Calculated properties

La2Rh3CuGa4 [P-4m2] was studied in DFT-r2SCAN, where its interband ε2 (3 eV) equals 9.3 and its interband ε2 (5 eV) equals 6.0.

Within DFT-HSE06, the (201̄) surface of CdZnTeSe [Cc] (terminated by CdSe over ZnTe, from the bulk band edges) is found to have a surface ionization energy of 5.89 eV.

The (111̄) surface of two-layer pseudowollastonite (CaSiO₃) (terminated by Ca over O, SiO, O and Ca, from the bulk band edges) was studied in DFT-r2SCAN, where its surface ionization energy equals 7.10 eV.

Hf₂NiSi [P2₁/m] was studied in DFT-r2SCAN, where its absorption of a small sphere in water (400 to 700 nm) equals 19 μm²/μm³ and its absorption of a small sphere in water (700 to 1350 nm) equals 6.4 μm²/μm³.